1. rhombohedral Al<sub>3</sub>In<sub>4</sub>NAs<sub>6</sub> [R3m, No. 160]: PET-OMAD-S+D3(BJ) (machine-learned potential) volume of the conventional unit cell (hexagonal axes, 42 atoms) 976.7 Å³, volume per atom 23.26 Å³
2. tetragonal ScCu<sub>3</sub> [I4/mmm, No. 139]: vdW-DF-cx volume of the conventional unit cell (8 atoms) 110.3 Å³, volume per atom 13.79 Å³
3. monoclinic NiMo<sub>2</sub>As [C2/m, No. 12]: r²SCAN volume of the conventional unit cell 447.4 Å³, number of atoms in the cell 32
4. rhombohedral SnCdPb<sub>2</sub>Te<sub>4</sub> [R-3m, No. 166]: HISS volume of the conventional unit cell (hexagonal axes, Z = 3) 768.1 Å³
5. fluorite europous fluoride: vdW-DF3-opt2 volume of the conventional unit cell 195.0 Å³, number of atoms in the cell 12
6. As3Se2S [P-3m1]: PET-MAD-S 1.6 (machine-learned potential) volume of the conventional unit cell 123.0 Å³, number of formula units Z 1
7. rhombohedral ZnMgSe<sub>2</sub> [R3m, No. 160]: GGA-PBE volume of the conventional unit cell (hexagonal axes) 311.9 Å³, number of formula units Z 3, volume per atom 25.99 Å³
8. trigonal UKCsF<sub>6</sub> [P312, No. 149]: r2SCAN+U volume of the conventional unit cell (9 atoms) 224.1 Å³
9. cubic HfOs<sub>2</sub>Si [Fm-3m, No. 225]: r2SCAN+rVV10 volume of the conventional unit cell (16 atoms) 235.5 Å³, volume per atom 14.72 Å³
10. SrCaPd10H [Cmmm]: r2SCAN+rVV10 volume of the conventional unit cell (26 atoms) 438.6 Å³
11. tetragonal Ga<sub>2</sub>N [I4<sub>1</sub>/amd, No. 141]: HSE volume of the conventional unit cell 155.3 Å³, number of atoms in the cell 12, volume per atom 12.94 Å³
12. orthorhombic VNa<sub>3</sub>S<sub>2</sub>Se<sub>2</sub> [Fmm2, No. 42]: r²SCAN volume of the conventional unit cell (Z = 4) 748.7 Å³
13. Mg5Sn2O7 [C2/m]: PBE+D3(BJ) volume of the conventional unit cell 349.6 Å³, number of atoms in the cell 28
14. TaCrC [Pmmn]: r²SCAN volume of the conventional unit cell (30 atoms) 369.6 Å³
15. trigonal ordered Na<sub>0.5</sub>Li<sub>2.5</sub>Bi [P3m1, No. 156]: r²SCAN volume of the conventional unit cell 182.9 Å³, number of atoms in the cell 8
16. monoclinic Zr<sub>4</sub>SiGe<sub>7</sub> [Cm, No. 8]: SevenNet-l3i5 (machine-learned potential) volume of the conventional unit cell 440.9 Å³, number of formula units Z 2
17. tetragonal Pb<sub>2</sub>TeSe [P4/mmm, No. 123]: GGA-PBEsol volume of the conventional unit cell 123.1 Å³, number of formula units Z 1
18. rhombohedral Pb<sub>3</sub>Si [R3m, No. 160]: optB88-vdW volume of the conventional unit cell (hexagonal axes, Z = 3) 456.8 Å³
19. monoclinic Sn<sub>2</sub>Ni<sub>3</sub>CuSb [Cm, No. 8]: GGA-PBEsol volume of the conventional unit cell 229.0 Å³, number of atoms in the cell 14
20. hexagonal Cu<sub>3</sub>Mg<sub>2</sub>Ge [P6<sub>3</sub>/mmc, No. 194]: WC volume of the conventional unit cell 174.2 Å³, number of formula units Z 2, volume per atom 14.51 Å³
21. monoclinic Mo<sub>4</sub>W<sub>2</sub>NbTa<sub>2</sub> [C2/m, No. 12]: r²SCAN volume of the conventional unit cell (Z = 2) 295.8 Å³, volume per atom 16.43 Å³
22. orthorhombic AlMgY [Imma, No. 74]: MS2 volume of the conventional unit cell (Z = 4) 270.6 Å³
23. LiSrSb [Pnma]: r²SCAN volume of the conventional unit cell 330.4 Å³, number of atoms in the cell 12
24. ZrPdGe [Pnma]: OFR2 volume of the conventional unit cell (12 atoms) 202.4 Å³
25. cubic PtSi (platinum monosilicide) [P2<sub>1</sub>3, No. 198]: SevenNet-l3i5 (machine-learned potential) volume of the conventional unit cell (Z = 4) 118.3 Å³, volume per atom 14.79 Å³
26. hexagonal MoBaSe<sub>3</sub> [P6<sub>3</sub>/mmc, No. 194]: GGA-PBEsol volume of the conventional unit cell (Z = 2) 247.8 Å³
27. trigonal Pd<sub>2</sub>MgCaSi<sub>2</sub> [P-3m1, No. 164]: GGA-PBEsol volume of the conventional unit cell 107.1 Å³, number of atoms in the cell 6
28. orthorhombic Sn<sub>2</sub>SSe [Pmn2<sub>1</sub>, No. 31]: DFT-LDA volume of the conventional unit cell 194.5 Å³, number of formula units Z 2
29. rhombohedral V<sub>7</sub>Nb<sub>6</sub> [R-3m, No. 166]: SevenNet-0 (machine-learned potential) volume of the conventional unit cell (hexagonal axes, Z = 3) 617.8 Å³
30. tetragonal InAu<sub>2</sub>Zr<sub>3</sub> [P4/mmm, No. 123]: DFT-LDA volume of the conventional unit cell (6 atoms) 115.6 Å³
31. Nb2C [P-3m1]: PET-MAD-S 1.6 (machine-learned potential) volume of the conventional unit cell (3 atoms) 42.53 Å³
32. hexagonal ZnPdZr [P6<sub>3</sub>/mmc, No. 194]: r²SCAN volume of the conventional unit cell (6 atoms) 99.72 Å³